First-principles data

Crystal  Space group  Theory  Remark  Result
hexagonal CuAg  P6̄m2  PBEsol  without LO-TO splitting  highest zone-center phonon frequency 218 cm⁻¹
orthorhombic ScCu₂Zn₅  Immm  r2SCAN  metallic, and in good metals electrons carry most of the heat  bulk over shear modulus 2.58; longitudinal sound speed 4.47 km/s; transverse sound speed 2.26 km/s; mean sound speed 2.53 km/s; Debye temperature 309 K; minimum lattice thermal conductivity 0.84 W/(m K)
monoclinic TaTeS  P2₁/m  r2SCAN+rVV10  -  nearest neighbours (Ta–S) 2.43 Å; nearest neighbours (Ta–Te) 2.82 Å
Sc6Co2Rh  Immm  r2SCAN  -  calculated band gap 0.00 eV